tetragonal TaWS$_{8}$ (#89) by DFT-r2SCAN => unit cell volume (Z = 1) 184.9 Å³